Computed values

PBEsol run on HgAlNO (Pmma) finished: formation energy = -1.11 eV per atom
HSE06 with spin–orbit coupling run on BaSbF5 (Pbcm, orthorhombic), electrons as charge carriers finished: Seebeck coefficient at 300 K (doping 1e+18 per cm³) = -473 μV/K, Seebeck coefficient at 300 K (doping 1e+19 per cm³) = -281 μV/K, Seebeck coefficient at 300 K (doping 1e+20 per cm³) = -138 μV/K, Seebeck coefficient at 300 K (doping 1e+21 per cm³) = -50 μV/K
r2SCAN run on TiGaN (Pmmn, orthorhombic) finished: volume = 12.5 Å³ per atom
HISS run on Zn2IrMg (P4/mmm, tetragonal) finished: density of states within about 0.2 eV of the Fermi level = 0.324 states/eV per atom, mean Fermi velocity = 7.671 10⁵ m/s
r2SCAN run on ordered Ba0.5Sr0.5MgSn (P-3m1, trigonal) finished: mean Bader basin volume (Ba) = 31.7 Å³, mean Bader basin volume (Sr) = 21.1 Å³, mean Bader basin volume (Mg) = 10.9 Å³, mean Bader basin volume (Sn) = 59.2 Å³
r2SCAN+rVV10 and r2SCAN run on AgGaP2Se6 (P-31c) finished: electron Frohlich coupling = 0.580, electron polaron binding = 11 meV, electron polaron mass = 0.24 m_e, mean longitudinal polar phonon = 19 meV
r2SCAN run on Ga11Mn4 (P-1, triclinic) finished: states at the Fermi level per eV per atom of its element (Mn 3d) = 0.57, states at the Fermi level per eV per atom of its element (Ga 4s) = 0.053, states at the Fermi level per eV per atom of its element (Ga 4p) = 0.19
PBEsol run on Tl2LaAcTe3Se (P1, triclinic) finished: calculated band gap = 1.04 eV